Computed values

DFT (r2SCAN) run on Li2CoSnS4 [Pc], (010) surface, ending in S over LiCoS finished: bulk CBM minus lowest unoccupied surface-state energy = 0.23 eV, direction-averaged surface stress (tensile positive) = 0.2 N/m